compound, space group, system, functional, result
MnPt4Ni5, P4/m, -, DFT (PBEsol), N(E) within ~0.2 eV of E_F 1.418 states/eV per atom; spin polarisation near the Fermi level -24.03 %; Hill shear modulus 95.76 GPa; aggregate Young's modulus Y (VRH) 251.9 GPa; C11 346.5 GPa; C12 170.3 GPa
AgIrSbO6, "P-31c, no. 163", "(10-10) slab, Sb (out of IrSb) termination above a half layer of O, a half layer of O, Ir (out of IrSb) and Ag2O4", DFT (r2SCAN), magnetic moment within the atomic spheres of the uppermost Ir atoms 0.90 μ_B
Y2IrAgC, P4/mmm, "(100) surface, ending in YAg over YIrC", DFT (r2SCAN), E_vac − E_F 3.01 eV
La4BiTe2Se, "P2/m, no. 10", -, r²SCAN+rVV10, absorption cross section per unit volume of a small sphere in water from 400 to 700 nm 13 μm²/μm³; absorption cross section per unit volume of a small sphere in water from 700 to 1350 nm 19 μm²/μm³
HgCr2S4, Fd-3m, -, DFT (r2SCAN), energy separation between the spin-up and spin-down valence band maxima 0.08 eV; spin splitting between the conduction band edges 0.95 eV
Ti3Nb2Sb, Pmm2, -, DFT (r2SCAN), formation energy -0.28 eV/atom
Na2MnFe2(PO4)3, "C2/c, no. 15", -, r²SCAN+U, computed E_g 0.52 eV
CsLa2AgS4, "Cmcm, no. 63", -, r²SCAN+rVV10, formation energy -1.93 eV/atom
hexagonal LaBr3, P63/m, "(0001) surface, 11.1 Å film", sX-LDA, surface ionization energy 7.33 eV
PtCuAsO, P4/nmm, -, DFT-LDA, computed E_g 0.00 eV
Ba4Sb6O19, I23, -, DFT (r2SCAN), root-mean-square displacement of Ba along one axis at 0 K 0.037 Å; root-mean-square displacement of Sb along one axis at 0 K 0.029 Å; root-mean-square displacement of O along one axis at 0 K 0.055 Å
Hf2CAl, "R3m, no. 160", -, DFT-LDA, N(E) within ~0.2 eV of E_F 0.300 states/eV per atom; average electron speed at the Fermi level 5.218 10⁵ m/s
RbKFe2S4, "C2, no. 5", -, r²SCAN+rVV10, electron effective mass along a direction 3° from [001] 2.1 m_e; m_e* at 3° from the (100) plane normal 8.6 m_e; electron effective mass along b 18 m_e
Co5In, "Cmmm, no. 65", -, DFT (r2SCAN), average volume per atom 12.6 Å^3/atom
Na2MnInCl6, "R3, no. 146", -, r²SCAN+U+rVV10, magnetic moment at the Mn site 4.43 μ_B; magnetic moment at the In site -0.29 μ_B
C18H18Br2O10, "P-1, no. 2", -, r²SCAN+rVV10, V_zz at the Br nucleus 75.1 ×10²¹ V/m²; Br-site field-gradient asymmetry parameter 0.03; magnitude of the Br quadrupole coupling constant 560 MHz; max. NQR freq. (Br) 280 MHz
TcO(SO4), "C2/c, no. 15", -, DFT (r2SCAN), effective DOS N_v (T = 300 K) 1.3e+20 cm^-3; valence-band separation E_v1 − E_v2 within the VBM spin channel 0.46 eV; energy offset to the valence-band maximum of the other spin channel 0.18 eV
Pb5Po2S3, "R-3m, no. 166", -, r²SCAN+rVV10, magnetic moment 0.00 μB per atom
CdInPSe, "R3m, no. 160", -, DFT (r2SCAN), average volume per atom 27.2 Å^3/atom
HfZr2S3Se3, "P3m1, no. 156", -, MACE-MPA-0+D3(BJ) (machine-learned potential), formation energy -1.52 eV/atom
Zr3InS, "C2/m, no. 12", -, DFT (r2SCAN), "plasma frequency 3.09 eV; rms electron group velocity at E_F 4.02 ×10⁵ m/s; electrical resistivity times electron MFP 21.6 ×10⁻¹⁶ Ω m²; ω_p,min 1.75 eV; maximum plasma frequency 4.44 eV; resistivity–mean free path product along the best axis 10.3 ×10⁻¹⁶ Ω m²"
NbAsPCl13, "Cmc2_1, no. 36", -, r²SCAN+rVV10, ΔE_hull 6 meV atom⁻¹; E_coh 3.06 eV/atom; crystal density 2.47 g/cc
Bi2MgO4, C2/m, "Sn on Bi's site, in the growth that favours it most", r²SCAN with HSE06 band edges, formation energy in the 0 charge state with the Fermi level at the valence band maximum 1.83 eV; formation energy in the -1 charge state with the Fermi level at the valence band maximum 3.71 eV
Na3Tl3MgI8, "R-3m, no. 166", -, r²SCAN+rVV10, ΔE_hull 36 meV atom⁻¹; E_coh 2.68 eV/atom; crystal density 4.93 g/cc; formation energy per atom including spin-orbit coupling -1.048 eV/atom